Calculated properties

ordered W0.75Mo0.25S2 [P-6m2, #187] was studied in GFN1-xTB (tight binding) (remark: doubtful: it relaxed to a cell whose proportions differ from the given one's by over 8%), where its unit-cell volume equals 205.7 Å³ and its number of atoms in the cell equals 12. Within r2SCAN+D4, RbCuZrSe3 [Cmcm, #63] is found to have a volume of the conventional unit cell of 603.8 Å³ and a number of formula units Z of 4. Na3AlCr2S6 [C2/m, #12] was studied in r2SCAN meta-GGA, where its unit cell volume equals 428.4 Å³ and its number of atoms in the cell equals 24. YNiHgGe2 [I-4m2, #119] was studied in MACE-MPA-0 (machine-learned potential), where its volume of the unit cell equals 193.7 Å³, its number of atoms in the cell equals 10 and its volume per atom equals 19.37 Å³. Li2TlSb [Fm-3m] was studied in r2SCAN meta-GGA, where its unit cell volume (16 atoms) equals 349.9 Å³. Within r2SCAN meta-GGA, PmF3 [I4/mmm, #139] is found to have a unit-cell volume (Z = 2) of 90.32 Å³. LiNbNCl [P-6m2, #187] was studied in r2SCAN+D3(BJ), where its conventional cell volume equals 103.8 Å³ and its number of atoms in the cell equals 8. MgVN2 [P2/c, #13] was studied in r2SCAN meta-GGA, where its unit cell volume equals 75.12 Å³ and its number of atoms in the cell equals 8. Within r2SCAN+D3(BJ), K2S3 [Cmc21, #36] is found to have a unit cell volume (Z = 4) of 525.5 Å³. LiCrF4 [I41/amd, #141] was studied in DFT (PBE), where its volume of the conventional unit cell (24 atoms) equals 269.2 Å³ and its volume per atom equals 11.22 Å³. Within vdW-DF, B1 MgO is found to have a volume of the unit cell (8 atoms) of 79.86 Å³. LiScTe2 [R-3m, #166] was studied in DFT-LDA, where its volume of the conventional unit cell (hexagonal axes, 12 atoms) equals 288.2 Å³.